Q: What does r²SCAN+rVV10 give for anti-Ruddlesden-Popper Ba4Bi2O?
A: The electrons per atom (filled shells, O 2p) is 5.3 and the band centre from the valence band top (filled shells, O 2p) is -2.83 eV.

Q: What does r²SCAN give for Co3FeS4 (P-43m)?
A: The magnetisation is 0.24 T and the spin polarisation at Fermi level is -100 %.

Q: What does r²SCAN+rVV10 give for amorphous germanium indium tin zinc oxide (In/(Ge+In+Sn+Zn) = 0.29, Sn/(Ge+In+Sn+Zn) = 0.29, Zn/(Ge+In+Sn+Zn) = 0.12) (remark: a learned potential made the glass)?
A: The density is 5.89 g/cm³.

Q: What does r²SCAN give for Ba3Au8 (Immm)?
A: The colour CIELAB (L*) is 73, the colour CIELAB (a*) is 3, the colour CIELAB (b*) is 9 and the colour CIELAB (C*) is 9.

Task: estimate the PET-OMAD-S (machine-learned potential) result for In5GaAs2Sb4 (C2) (+1.5% equibiaxial strain in (001)).
Answer: lowest optical phonon at the zone centre (negative if imaginary) 39.58 cm⁻¹

Q: What does r²SCAN+rVV10 give for 1L-PdSe2 on a vanadium nitride (100) electrode?
A: The unrelaxed work of separation is 1.004 J/m², the spacing is 2.498 Å, the work function of the contact is 3.776 eV and the change of vacuum level on adding the sheet is 0.580 eV.

Task: estimate the r²SCAN result for Sc3NiRh (P2_1/m).
Answer: shear modulus 17.4 GPa, Young's modulus 49.2 GPa, Poisson ratio 0.41, density 5.31 g/cm³, hydrostatic bulk modulus 88.5 GPa and universal anisotropy index 6.1

Task: estimate the r²SCAN+rVV10 result for a film of trigonal zirconium ditelluride (0001) on silica(001) (I-42d).
Answer: shortest distance across 2.04 Å and interface dipole -1.10 eV

Task: estimate the r²SCAN result for HfCrB2 (Amm2).
Answer: reflectance (450 nm) 49 %, reflectance (550 nm) 48 %, reflectance (633 nm) 55 % and reflectance (650 nm) 56 %

Task: estimate the r²SCAN+U result for K2AgCuF6 (Fm-3m).
Answer: volume 14.6 Å³/atom

Q: What does r²SCAN+rVV10 give for SrYAgSe3 (P2_1/m)?
A: The shear modulus is 26.7 GPa, the Young's modulus is 67.9 GPa, the Poisson ratio is 0.27, the density is 5.56 g/cm³, the hydrostatic bulk modulus is 48.7 GPa and the universal anisotropy index is 0.66.

Q: What does r²SCAN give for BaSr12Ca5 (C2/m)?
A: The nearest neighbours (Sr–Ca) is 4.12 Å, the nearest neighbours (Sr–Sr) is 4.18 Å and the nearest neighbours (Ba–Ca) is 4.22 Å.